Calculated properties

compound	space group	system	method	remark	result
Ca2Zn2Ge	C2/m	-	DFT-r2SCAN	-	second-order elastic constant C46 3.7 GPa
CoAlSi (cobalt aluminum silicide)	P21/m	-	DFT-r2SCAN	-	calculated E_gap 0.00 eV
K2Sb2Se6Sn	P-3	-	r2SCAN+rVV10	-	electron density-of-states effective mass 0.50 m_0; effective density of states in the conduction band at 300 K 8.8e+18 cm⁻³; spacing of the two lowest CBs 1.43 eV; valence-band hole effective mass 1.1 m_0; hole DOS mass mdh 4.5 m_0; effective DOS Nv (T = 300 K) 2.4e+20 cm⁻³
Zr3SnC (zirconium tin carbide)	Cmcm	-	DFT-r2SCAN	-	calculated E_gap 0.00 eV
Sc2AlN3 (scandium aluminum nitride)	Immm	under 2 GPa	DFT-PBEsol	-	calculated minimum direct energy gap 1.517 eV
intermetallic La3Rh3Ga	Cmcm	-	DFT-r2SCAN	-	DOS at EF 0.47 per eV per atom
B9CaN	R-3m	-	DFT-r2SCAN	-	effective mass of electrons 0.59 m_0
intermetallic SrAuSn2	Cmcm	-	DFT-r2SCAN	-	theoretical density 7.84 g/cc
intermetallic LiPtGa	P63/mmc	lattice parameters set to ZrPtGa values	DFT-PBEsol	without LO-TO splitting	highest phonon wavenumber at q = 0 (without LO–TO splitting) 332 1/cm
EuLu2Po4	P2/m	-	r2SCAN+rVV10	-	magnetic moment 1.00 μ_B/atom
AgHg2AlTe4 (silver mercury aluminum telluride)	I-42m	mobile holes (h⁺)	HSE06 + SOC	-	Seebeck coefficient S at T = 300 K and doping concentration 1e+18 cm⁻³ 470 μV K⁻¹; Seebeck coefficient S at T = 300 K and doping concentration 1e+19 cm⁻³ 275 μV K⁻¹; Seebeck coefficient S at T = 300 K and doping concentration 1e+20 cm⁻³ 108 μV K⁻¹; Seebeck coefficient S at T = 300 K and doping concentration 1e+21 cm⁻³ 32 μV K⁻¹
ZnPb3S4 (zinc lead sulfide)	R-3m	-	BEEF-vdW	-	effective mass of electrons 0.28 m_0
ordered Cd0.25Zn0.75Se	Amm2	-	r2SCAN+rVV10	-	splitting of the top two valence bands 0.00 eV
O14P4SnV2	P1	119Sn Mössbauer effect	DFT-r2SCAN	-	Sn IS vs. CaSnO3 or SnO2 4.43 mm/s; Sn quadrupole splitting 0.83 mm/s; Sn-site Vzz 8.70 ×10²¹ V/m²; asymmetry parameter of the electric field gradient at Sn 0.99
O3PY3	C2/m	-	DFT-r2SCAN	-	frequency of the strongest IR mode 370 1/cm; integrated intensity of the strongest infrared absorption band 1036 km/mol; total infrared absorption intensity 7573 km/mol; highest infrared-active longitudinal optical mode frequency 638 1/cm
Ca3LaRh2	C2/m	-	DFT-r2SCAN	-	optical dielectric constant (real part, 633 nm) -2.3; ε″(633 nm) 15
V3B2 (vanadium boride)	P4/mbm	-	DFT-r2SCAN	-	free-carrier plasma frequency 4.01 eV; RMS Fermi velocity 4.42 ×10⁵ m/s; ρλ 14.1 ×10⁻¹⁶ Ω m²; ωp,min 3.65 eV; maximum Drude plasma frequency 4.66 eV; product of bulk resistivity and mean free path (ρ0λ) along the optimal axis 10.7 ×10⁻¹⁶ Ω m²
Ba2AuHfSe5 (barium gold hafnium selenide)	Cmc21	-	r2SCAN+rVV10	-	closest Au–Se contact distance 2.45 Å; closest Hf–Se contact distance 2.59 Å; closest Ba–Se contact distance 3.19 Å
BaSnO2	P21/c	-	DFT-r2SCAN	-	square root of the a-axis mean-square displacement of Ba at 298 K 0.120 Å; √⟨u_b²⟩ of Ba at 298 K 0.105 Å; root mean square atomic displacement (Ba, ∥ c, 298 K) 0.100 Å; square root of the a-axis mean-square displacement of Sn at 298 K 0.090 Å; √⟨u_b²⟩ of Sn at 298 K 0.102 Å; root mean square atomic displacement (Sn, ∥ c, 298 K) 0.104 Å
rhombohedral iron borate (10-14) covered by bcc lithium(100)	-	-	r2SCAN+rVV10	this method failed a lab check: work of separation	work per unit area to separate the interface into two free surfaces 2.23 J/m²
FrCr(CO3)2	R-3	-	r2SCAN + SOC	-	spin magnetization 0.25 T
wolframite-type GaO4Ta	-	-	DFT-r2SCAN	-	hole polaron binding energy (Fröhlich model) 297 meV; electron Fröhlich polaron binding energy 179 meV
TaN (tantalum nitride)	P63mc	-	DFT (LDA)	doubtful	average vF 2.873 10⁵ m/s
BKS4U	P21/m	-	DFT-r2SCAN	-	effective mass of electrons 4.20 m_0
beta-INZr	-	-	r2SCAN+rVV10	-	average phonon frequency of the Zr atoms 207 1/cm; average phonon frequency of the N atoms 505 1/cm; average phonon frequency of the I atoms 105 1/cm
inverse perovskite Ca3OSn	-	-	HSE06 + SOC	-	intrinsic σ/τ at 300 K 0.014 ×10¹⁸ per Ω m s; intrinsic σ/τ at 600 K 0.36 ×10¹⁸ per Ω m s; intrinsic σ/τ at 900 K 1.3 ×10¹⁸ per Ω m s
ordered Ga0.5Al0.5BAs2	Amm2	-	DFT-HSE06	without LO-TO splitting	highest phonon wavenumber at q = 0 (without LO–TO splitting) 627 1/cm
BaIr2Sb2 (barium iridium antimonide)	P21/m	-	DFT-r2SCAN	-	DOS at EF 0.50 per eV per atom
TaSe3 (tantalum selenide)	P21/m	-	r2SCAN+rVV10	-	ε2 at 3 eV excluding the intraband (Drude) term 6.9; ε2 at 5 eV excluding the intraband (Drude) term 11
Nb3N2 (niobium nitride)	R-3c	-	DFT-r2SCAN	-	(1/ρ)(dρ/dT) at 300 K 0.42 % per K; ρ(77 K) 4.7 micro-ohm cm; 300 K resistivity of a 8 nm line along the most conductive of the three axes 56 micro-ohm cm; electronic mean free path λ at T = 300 K weighted by contribution to the current 3.0 nm; Drude relaxation time at 300 K 6.9 fs; Wiedemann–Franz electronic thermal conductivity at 300 K 16 W m-1 K-1
double perovskite GeLa2MgO6	-	Sb-on-Ge substitution (Sb_Ge)	r2SCAN with HSE06 band edges	-	unpaired-spin count for q = +1 0.00; unpaired-spin count for q = 0 1
Ba2InP2 (barium indium phosphide)	Cmc21	(001) in-plane biaxial strain of +1.5%	DFT-PBEsol	doubtful	mean density of states in a window of roughly ±0.2 eV centred on EF 0.337 states/eV per atom